Computed values

According to HSEsol, the (11-20) facet of CoPdGe2Si2 (space group R3m) (5.9 Å slab) (remark: doubtful: it includes the strain energy of another functional's geometry) has a surface energy of 1.41 J/m².
At the r²SCAN level, the (041) facet of V2Rh5Si (space group Pbam) shows a surface energy of 2.12 J/m².
At the PET-OMAD-S (machine-learned potential) level, the (100) surface of HfPd2Cu (space group Pmmn) (4.5 Å film) shows a surface energy of 1.58 J/m².
According to r²SCAN, the (10-12) facet of Hf4AlC3 (space group P6_3/mmc) has a surface energy of 2.45 J/m².
At the r2SCAN+rVV10 level, the (210) facet of ordered Hg0.5Cd0.5Te (space group Pna2_1) shows a surface energy of 0.27 J/m².
According to r²SCAN, the (01-1) facet of CaGeO3 wollastonite (outermost layer O, subsurface O and O) has a surface energy of 1.01 J/m².
According to r2SCAN+rVV10, the (111) surface of Nd2ZnSb4 (space group P-4m2) has a surface energy of 0.85 J/m².
At the r2SCAN+rVV10 level, the (102) facet of chalcopyrite AgGaSe2 (space group I-42d) (outermost layer Se, subsurface Ag2Ga2Se2) shows a surface energy of 0.52 J/m².
At the r²SCAN level, the (01-18) surface of Ni4Zn2AlGe (space group R-3m) (no spin) shows a surface energy of 1.46 J/m².
According to r2SCAN+SOC, the (100) facet of HfAsP (space group P4/nmm) (14.3 Å slab) (remark: doubtful: it includes the strain energy of another functional's geometry) has a surface energy of 1.42 J/m².
At the r²SCAN level, the (010) surface of LiInTe2 (space group Pna21) shows a surface energy of 0.30 J/m².
According to HISS, the (101) surface of Pt2Ni3Al5 (space group P4/mmm) (11.6 Å film) (remark: doubtful: it includes the strain energy of another functional's geometry) has a surface energy of 2.27 J/m².
At the r²SCAN level, the (100) facet of HfTaN3 (space group Pnma) shows a surface energy of 1.26 J/m².
At the r²SCAN level, the (121) surface of Cd31SnSe24S8 (space group Cm) shows a surface energy of 0.47 J/m².
According to r²SCAN, the (100) facet of Pr2Sm3Sn4 (space group P2_1/c) has a surface energy of 0.93 J/m².
According to r²SCAN, the (21-31) facet of ErCuIn (space group P-62m) has a surface energy of 1.35 J/m².